DFT results

Crystal & System & Functional & Lowest optical phonon at the zone centre (negative if imaginary) [cm⁻¹] \\
\hline
B2 NiAl & +4.5% shear strain between [110] and [001] & CHGNet 0.3.0 (machine-learned potential) & 163.1 \\